First-principles data

- NaInSe$_{2}$ [R3m]: r2SCAN0 calculated band gap 2.87 eV
- CsLu$_{2}$F$_{7}$ [Cmmm]: r²SCAN quadrupole coupling size (Lu) 606 MHz, highest NQR line (Lu) 117 MHz